YHf₂N₃ [P-3m1] by HISS -> unit cell volume (Z = 1) 73.71 Å³